First-principles data

## orthorhombic Rh13Ir3 (Amm2)
DFT-r2SCAN results
DOS(E_F): 1.40 per eV per atom

## 4H-SiC (P63mc), Be on Si's site next to P on C's site
DFT-r2SCAN results
relative energy of the most stable configuration found at 3.61 Å separation (q = -1, closest pair set to zero): 0.97 eV

## triclinic C6H18FeHgN4Sb2Se5 (P-1)
r²SCAN+rVV10 results
3d-projected electron count per Fe site in the occupied bands: 6.3
band center ε_3d − E_VBM of occupied Fe states: -2.93 eV
5s-projected electron count per Sb site in the occupied bands: 1.8
band center ε_5s − E_VBM of occupied Sb states: -9.03 eV
5p-projected electron count per Sb site in the occupied bands: 2.3
band center ε_5p − E_VBM of occupied Sb states: -3.58 eV

## CsRbAu2Se2 (Amm2)
DFT-HSE06 results
theoretical bandgap: 2.6 eV

## triclinic C8H20Ga2O2 (P-1)
DFT-HSE06 results
theoretical bandgap: 5.9 eV

## AgCuGa2O4 (P-6m2)
MACE-MPA-0 (machine-learned potential) results
lowest zone-centre optic mode frequency (negative when imaginary): 47.18 1/cm

## triclinic C24H28N2O6 (P-1)
r²SCAN+rVV10 results
bulk modulus B_0: 13 GPa

## monoclinic Pr3GeO5(PO4) (P21/c)
DFT-r2SCAN results
shear modulus of elasticity: 54.6 GPa
E: 140 GPa
Poisson ratio (ν): 0.29
density ρ: 5.70 g/cm3
K: 105 GPa
universal anisotropy index A^U: 0.65

## monoclinic Zn(IO3)(OH) (Cc)
r²SCAN+rVV10 shifted to the HSE06 gap results
n(589 nm) at 12° from c: 1.85
RI at 589 nm (along b): 1.90
refractive index at 589 nm for light polarized at 19° to a: 1.96

## B2 iron monosilicide, (111) biaxial strain, ε = -2%
DFT-HSE06 results
lowest zone-centre optic mode frequency (negative when imaginary): 278.4 1/cm

## orthorhombic NaBO2 (sodium metaborate) (Cmc21), -3% axial strain in the [010] direction
PET-OMat-S+D3(BJ) (machine-learned potential) results
remark: doubtful: it relaxed to a cell whose proportions differ from the given one's by over 8%
lowest zone-centre optic mode frequency (negative when imaginary): 11.54 1/cm

## orthorhombic Nb4Ru (Fmmm)
DFT-r2SCAN results
remark: without LO-TO splitting
highest optical phonon frequency at Γ: 218 1/cm